Calculated properties

Sb(SO4)F3 in P212121; r2SCAN+rVV10; formation energy relative to the convex hull: 0.0 meV/atom; cohesive energy of the solid: 4.01 eV atom⁻¹; theoretical density: 3.82 g/cm3; formation energy with SOC: -1.791 eV atom⁻¹
CsCu2H3 in Cmcm; r²SCAN; formation energy relative to the convex hull: 33 meV/atom; cohesive energy of the solid: 2.68 eV atom⁻¹; theoretical density: 4.20 g/cm3
C30H28N6NiO4S2 in P-1; r2SCAN+rVV10; formation energy relative to the convex hull: 245 meV/atom; cohesive energy of the solid: 4.99 eV atom⁻¹; theoretical density: 1.62 g/cm3
C16H14N4OS in P-1; r2SCAN+rVV10; formation energy relative to the convex hull: 264 meV/atom; cohesive energy of the solid: 5.04 eV atom⁻¹; theoretical density: 1.46 g/cm3